Calculated properties

1. Ca2ZnCdAsP in Pm: HSE06 hybrid DFT average distance d_avg from P to the 7 nearest atoms 2.818 Å, average distance d_avg from As to the 7 nearest atoms 2.856 Å